{"compound": "InSbF6", "space_group": "C2/m, no. 12", "system": "+0.75% shear strain between [100] and [010]", "method": "HSE06+BSE", "binding energy of the lowest direct exciton [eV]": 0.963, "energy of the lowest bright exciton [eV]": 3.932, "refractive index at 589 nm with excitons": 1.838}
{"compound": "Y5Ru", "space_group": "P4/mmm, no. 123", "method": "r²SCAN", "interband ε2 (0.5 eV)": 65, "interband ε2 (0.75 eV)": 56, "interband ε2 (1 eV)": 44, "interband ε2 (1.25 eV)": 25, "interband ε2 (1.5 eV)": 18, "interband ε2 (2 eV)": 16}
{"compound": "Ba2Pt4ZnSb3", "space_group": "P-4m2, no. 115", "method": "r²SCAN", "density [g/cm³]": 10.5}
{"compound": "amorphous Se0.74Ge0.12Si0.09Ga0.05", "method": "r2SCAN+D3", "remark": "a learned potential made the glass", "formation energy [eV/atom]": -0.229}
{"compound": "ZrNbCN", "space_group": "P4/nmm, no. 129", "method": "r²SCAN", "energy of formation [eV/atom]": -1.28}
{"compound": "TiGa7", "space_group": "Fm-3m, no. 225", "method": "PBEsol+SOC", "volume [Å³/atom]": 16.4}
{"compound": "NaErO2", "space_group": "C2/c, no. 15", "system": "antisite Er on the Na sublattice, site 4e at 0 0.82 0.25, in the growth that favours it most", "method": "r2SCAN with HSE06 band edges", "formation energy with Fermi level in mid gap [eV]": -1.06}
{"compound": "Li8TaNb7O24", "space_group": "R3, no. 146", "system": "Li-site vacancy, site 3a at 0 0 0", "method": "HSE06", "transition level above valence band (+3/+2) [eV]": 0.80, "transition level below conduction band (+3/+2) [eV]": 4.32}
{"compound": "HfNbB3", "space_group": "Cmcm", "method": "r²SCAN", "interband ε2 (0.5 eV)": 52, "interband ε2 (0.75 eV)": 41, "interband ε2 (1 eV)": 32, "interband ε2 (1.25 eV)": 28, "interband ε2 (1.5 eV)": 25, "interband ε2 (2 eV)": 21}
{"compound": "BaCa3Mg4", "space_group": "P4/mmm", "method": "r²SCAN", "resistivity times mean free path along worst axis [×10⁻¹⁶ Ω m²]": 18.0}
{"compound": "InP(110)/Sb interface", "method": "r2SCAN with HSE06 band edges", "remark": "this method failed a lab check: a barrier's change between two contacts on one III–V crystal; this method failed a lab check: a barrier's change between two nitrides or other such compounds on Si or Ge", "electron barrier [eV]": 0.38, "hole barrier [eV]": 0.96}
{"compound": "C13H4F5N", "space_group": "P-1, no. 2", "method": "r2SCAN+rVV10", "electron mass (at 8° from b) [m_e]": 1.8, "electron mass (at 17° from c) [m_e]": 6.1, "electron mass (at 4° from the normal to the bc plane) [m_e]": 22}
{"compound": "Tl3CuZn2F9", "space_group": "C2/m, no. 12", "method": "r²SCAN", "calculated band gap [eV]": 1.13}
{"compound": "Ti2AlAg", "space_group": "P4/mmm, no. 123", "method": "MACE-MPA-0 (machine-learned potential)", "elastic constant C44 [GPa]": 90.63, "Poisson's ratio (Hill average)": 0.320, "longitudinal speed of sound in a polycrystal [km/s]": 5.574, "transverse speed of sound in a polycrystal [km/s]": 2.868, "elastic Debye temperature [K]": 375.4}
{"compound": "Ti6NbBi", "space_group": "Amm2", "method": "r²SCAN", "resistivity times mean free path along worst axis [×10⁻¹⁶ Ω m²]": 77.5}
{"compound": "gamma-CuI", "space_group": "F-43m", "experiment": "formation enthalpy = -67.8 kJ/mol (298.15 K)", "method": "HSE06+D3", "energy of formation [eV/atom]": -0.27}